Computed values

| Formula | Symmetry | System | Method | Remark | Result |
|---|---|---|---|---|---|
| tetragonal CaAg₂NpS₄ (calcium silver neptunium sulfide) | I4̄m2 | - | r²SCAN | - | Np-projected spin moment magnitude from a calculation with spin-orbit coupling 2.82 Bohr magnetons; net spin moment μS from a spin-orbit calculation 2.88 μB per formula unit |
| trigonal Cd₃S₂Se | P31m | - | LDA | doubtful: it includes the strain energy of another functional's geometry | heat of formation -0.61 eV per atom |
| orthorhombic intermetallic Mo₂IrRh | Cmmm | - | r²SCAN | - | atomic volume 14.6 A^3/atom |
| monoclinic K₃AlS₃ (potassium aluminum sulfide) | C2/m | - | r2SCAN+rVV10 | - | electron effective mass me* at 11° to [101̄] 0.38 m_e; electron effective mass me* at 18° to [101] 0.41 m_e; me* along b 0.42 m_e |
| rhombohedral intermetallic Sc₄Co₂CuGa | R3̄m | - | r²SCAN | - | real part of the relative permittivity at 633 nm 3.0; imaginary relative permittivity (2nk) at 633 nm 17 |
| monoclinic intermetallic PtCu₂Au₈ | C2/m | - | r²SCAN | - | absorptive part ε2 of the interband dielectric function averaged from 800 to 2500 nm 13 |
| monoclinic La₄Si₂O₈NF | P2₁ | - | r2SCAN+U ΔSCF, scaled to measurement | - | estimated E_abs (Ce³⁺, lowest 4f→5d) 2.99 eV |
| BaCaMnO4 | I4mm | +1.5% uniaxial strain along [001], other dimensions held | HSE06 | doubtful | electron effective mass m* 0.44 m_e |
| cubic LuRh₃C (lutetium rhodium carbide) | Pm3̄m | - | r²SCAN | - | small-sphere absorption in water over the 400–700 nm range 11 μm²/μm³; small-sphere absorption in water over the 700–1350 nm range 3.8 μm²/μm³ |
| RbAgThCl6 | P-31c | - | r2SCAN+rVV10 | - | E above hull 67 meV/atom; cohesion energy 4.09 eV per atom; ρ_calc 3.52 g/cc; formation energy E_f calculated with spin–orbit coupling (SOC) -2.068 eV per atom |
| cubic Ca₂RuH₆ (calcium ruthenium hydride) | Fm3̄m | - | r2SCAN + spin-orbit coupling | - | valence-band ΔSO 0.15 eV; valence-band spin-splitting energy 0.00 meV; linear-in-k valence-band spin-splitting parameter 0.00 eV Å; conduction-band spin splitting Δc 0.00 meV; spin-splitting coefficient αCB 0.00 eV Å |
| monoclinic MnZnF₄ (manganese zinc fluoride) | P2₁/c | (010) face, t_film = 9.6 Å | LDA+U | not the ground state | maximum atom-resolved spin moment 4.676 Bohr magnetons |
| Zr2MnNi9 | P4/mmm | - | r²SCAN | - | volume dependence of the magnetic moment, ∂ln m/∂ln V 0.95; incompressibility K 182 GPa |
| cubic intermetallic Mn₃Co | Pm3̄m | spin-restricted | r²SCAN | - | heat of formation 0.47 eV per atom |
| RhP3O9 | Cc | - | r²SCAN | - | B0 74 GPa |
| tetragonal Ag₃GeTe₄ | I4̄2m | - | r2SCAN+rVV10 | - | density of states at the Fermi level with spin-orbit coupling 0.54 per eV per atom |